compound, space group, functional, result
NbTaAl, Imma, LDA, cell volume 203.9 Å³; number of atoms in the cell 12; volume per atom 16.99 Å³
AlFeCo₇Ta₃, P3m1, PET-OMat-S (machine-learned potential), volume of the unit cell 149.6 Å³; number of formula units Z 1
ordered Ga₁.₅Al₀.₅O₃, R3, r²SCAN+D4, unit cell volume (hexagonal axes) 278.2 Å³; number of atoms in the cell 30; volume per atom 9.272 Å³
InCoCuO₄, R3m, r²SCAN+U, volume of the conventional unit cell (hexagonal axes) 240.9 Å³; number of atoms in the cell 21